DFT results

Q: What does r2SCAN give for Mg6IrPd2 (P-3m1)?
A: The E_hull is 84 meV/atom, the cohesive energy of the solid is 3.25 eV atom⁻¹, the total DOS at the Fermi energy is 0.33 per eV per atom, the bare electronic specific heat coefficient γ is 7.11 mJ/(mol K²), the density is 5.93 g/cm^3 and the energy of formation including the spin-orbit interaction is -0.397 eV atom⁻¹.